DFT results

Within DFT-HSE06, CsHoZnSe3 (Cmcm) is found to have a unit cell volume of 734.4 Å³ and a number of formula units Z of 4.
BiSnTe (P3m1) was studied in r2SCAN+rVV10, where its cell volume V (Z = 1) equals 93.84 Å³ and its volume per atom equals 31.28 Å³.
TiPdSi (F-43m) was studied in DFT-r2SCAN, where its volume of the conventional unit cell (Z = 4) equals 199.5 Å³.
Within DFT-HSE06, Ga2AlN2P (Cm) is found to have a unit cell volume (Z = 2) of 163.1 Å³.
ScInMnMoO6 (R3) was studied in DFT-PBEsol, where its unit-cell volume (hexagonal axes) equals 349.2 Å³ and its number of formula units Z equals 3.
CsBeVS3 (P21/m) was studied in DFT-r2SCAN, where its unit-cell volume equals 271.1 Å³, its number of formula units Z equals 2 and its volume per atom equals 22.59 Å³.
Within DFT-HSE06, Ag2BaSnS4 (I222) is found to have a unit-cell volume (16 atoms) of 410.7 Å³.
Si2AsH4 (R-3) was studied in DFT-r2SCAN, where its cell volume V (hexagonal axes) equals 2240 Å³, its number of formula units Z equals 18 and its volume per atom equals 17.78 Å³.
Within PET-OMat-S (machine-learned potential), LaCe3Ni4Bi4 (P-43m) is found to have a cell volume V of 292.2 Å³ and a number of formula units Z of 1.
MgPdCuBe (P4/nmm) was studied in DFT-PBEsol, where its unit cell volume equals 101.8 Å³ and its number of formula units Z equals 2.
Within PET-OMat-S (machine-learned potential), Heusler NbCo2Al is found to have a unit cell volume (16 atoms) of 212.7 Å³.
Within TPSS, Si7C5 (P31m) is found to have a unit cell volume of 140.8 Å³ and a number of formula units Z of 1.
Ca2AuSb (P4/mmm) was studied in vdW-DF3-opt1, where its cell volume (4 atoms) equals 100.3 Å³.
Within SOGGA, Zr2Ti2Au (Cmmm) is found to have a volume of the conventional unit cell of 373.6 Å³ and a number of formula units Z of 4.
Within r2SCAN+U, Li4Fe(As3O9)2·4H2O (P-1) is found to have a unit cell volume (41 atoms) of 467.4 Å³ and a volume per atom of 11.40 Å³.
La2CoCu3Ge4 (P-4m2) was studied in DFT-r2SCAN, where its unit cell volume equals 180.1 Å³, its number of formula units Z equals 1 and its volume per atom equals 18.01 Å³.